Computed values

When 1L-PtSeTe/1L-PtTeS is calculated with r2SCAN+rVV10 with HSE06 band edges (remark: unreliable, as it has next to no gap; this method failed a lab check: barrier for holes), the hole barrier from the lower sheet into the upper is -1.19 eV.
When 1L-BiOI/1L-In2Se3-oct is calculated with r2SCAN+rVV10 with HSE06 band edges (remark: this method failed a lab check: barrier for holes), the hole barrier from the lower sheet into the upper is -0.089 eV.
When 1L-Cu$_2$WS$_4$/1L-GaGeTe is calculated with r2SCAN+rVV10 with HSE06 band edges (remark: this method failed a lab check: barrier for holes), the hole barrier from the lower sheet into the upper is 0.969 eV.
When 1L-SnSe$_2$/1L-CdI$_2$ is calculated with r2SCAN+rVV10 with HSE06 band edges (remark: this method failed a lab check: barrier for holes), the hole barrier from the lower sheet into the upper is -0.178 eV.
When HfSe2 on HfSSe is calculated with r2SCAN+rVV10 with HSE06 band edges (remark: this method failed a lab check: barrier for holes), the hole barrier from the lower sheet into the upper is -0.326 eV.